First-principles data

Within LAK, MnTe (manganese(II) telluride) (I-4m2) is found to have a net moment of 0.00 μB/formula unit.
Within DFT-r2SCAN, SrLaRu2O6 (Pmn21) is found to have a magnetic moment of 3.0 μB/formula unit.
Within r2SCAN+rVV10, antifluorite potassium selenide is found to have a total spin moment per formula unit of 0.00 μB.
Nb1 O6 Ta1 V1 (Cm) was studied in DFT-HSE06 (remark: another spin order may be lower), where its net magnetic moment equals 3.00 μB/formula unit.
W2C (tungsten semicarbide) (Pbcn) was studied in DFT-r2SCAN, where its total spin moment equals 0.00 μB/formula unit.
Ba1 Li1 Sb1 (P-62m) was studied in DFT-r2SCAN, where its net magnetic moment equals 0.00 μB/formula unit.
Ti4WSi5As5 (P4/n) was studied in DFT-r2SCAN, where its magnetic moment per formula unit equals 0.00 μB.
chalcopyrite MgSnP2 was studied in DFT-r2SCAN, where its total spin moment equals 0.00 μB per formula unit.
P2 Pa1 Pt2 Th1 (P-6m2) was studied in DFT-r2SCAN, where its total spin moment per formula unit equals 0.00 μB.
Within r2SCAN+rVV10, GdOBr (P4/nmm) is found to have a total spin moment of 0.00 μB/formula unit.
Within DFT-r2SCAN, MnCo2Zn2 (P41212) is found to have a magnetic moment of 7.07 μB/formula unit.
Within DFT-r2SCAN, Ba4ZnGa12Ge4P6 (I-43m) is found to have a net magnetic moment per formula unit of 0.00 μB.
Within DFT-r2SCAN, Co3 Fe1 (Pnma) is found to have a magnetic moment of 8.14 μB/formula unit.
Ba3 O9 Ru2 Yb1 (P6_3/mmc) was studied in DFT-r2SCAN, where its magnetic moment equals 1.00 μB/formula unit.
Fe1 La1 Si1 (P4/nmm) was studied in DFT-PBE, where its net moment equals 0.00 μB per formula unit.
Within DFT-r2SCAN, TaNi2Pt (I4/mmm) is found to have a net moment of 0.00 μB per formula unit.